Calculated properties

At the r2SCAN with HSE06 band edges level, a Nb_{Ti} center in double perovskite lanthanum magnesium titanate (remark: further charges may be stable) shows a transition level above valence band (+1/0) of 4.16 eV and a transition level below conduction band (+1/0) of 0.78 eV.
At the r2SCAN with HSE06 band edges level, Bi vacancy in BiSnSbO6 [P312] shows a transition level above valence band (-2/-3) of 0.76 eV and a transition level below conduction band (-2/-3) of 2.69 eV.
At the HSE06 level, a H_{i} center in Mg2Te2O7 [Cm, #8] shows a transition level above valence band (+1/-1) of 3.06 eV and a transition level below conduction band (+1/-1) of 1.43 eV.
At the HSE06 level, a F_{O} center in Si4N2O5 glass (avg. over sites) (remark: this method failed its lab check in oxides; a learned potential made the glass; HSE06 spreads holes too much in silica; the carrier often lies away from the defect) shows a transition level above valence band (+1/0) of 3.01 eV, a transition level below conduction band (+1/0) of 2.45 eV, a transition level above valence band (+1/-1) of 3.34 eV and a transition level below conduction band (+1/-1) of 2.11 eV.
According to r2SCAN with HSE06 band edges, a Cl_{O} center in Cd2ZnO3 [Imm2, #44] (Wyckoff position 2b at (0, 0.5, 0.72)) (remark: further charges may be stable; Its formation energy is below zero at every Fermi level, so either the crystal takes up this defect in bulk, or a competing phase that would limit it isn't listed) has a transition level above valence band (+1/0) of 1.25 eV and a transition level below conduction band (+1/0) of 0.01 eV.
According to r2SCAN with HSE06 band edges, a F_{O} center in magnesium orthosilicate [P-3m1, #164] (Wyckoff site 6i, x = 0.19, y = 0.81, z = 0.22) has a transition level above valence band (+1/-1) of 5.19 eV and a transition level below conduction band (+1/-1) of 1.48 eV.
At the HSE06 level, Ge vacancy in Ge(SeO3)2 [P21/c] shows a transition level above valence band (+2/+1) of 0.90 eV, a transition level below conduction band (+2/+1) of 4.93 eV, a transition level above valence band (+1/0) of 1.31 eV, a transition level below conduction band (+1/0) of 4.52 eV, a transition level above valence band (0/-2) of 2.59 eV and a transition level below conduction band (0/-2) of 3.24 eV.
At the HSE06 level, a v_{Bi} center in Sr2Bi2O5 [P21/m, #11] (crystallographic site 2e, x/a = 0.62, y/b = 0.25, z/c = 0.04) shows a transition level above valence band (+3/+1) of 0.24 eV, a transition level below conduction band (+3/+1) of 2.97 eV, a transition level above valence band (+1/0) of 1.20 eV, a transition level below conduction band (+1/0) of 2.02 eV, a transition level above valence band (0/-1) of 1.74 eV and a transition level below conduction band (0/-1) of 1.47 eV.
According to HSE06, a Cl_{O} center in CsCa(N3)3·H2O [P-1, #2] has a transition level above valence band (+1/-1) of 2.37 eV and a transition level below conduction band (+1/-1) of 3.04 eV.
According to r2SCAN+rVV10 with HSE06 band edges, a Mg_{In} center in CdInSbTe [R3m, #160] has a transition level above valence band (0/-1) of 0.03 eV and a transition level below conduction band (0/-1) of 0.78 eV.
At the HSE06 level, a Sb_{Sn} center in MgAgAs-type ScAuSn (remark: further charges may be stable) shows a transition level above valence band (+1/0) of 0.29 eV and a transition level below conduction band (+1/0) of 0.02 eV.
At the HSE06 level, a Rb_{i} center in RbNaS [P4/nmm, #129] shows a transition level above valence band (+1/0) of 3.39 eV and a transition level below conduction band (+1/0) of 0.08 eV.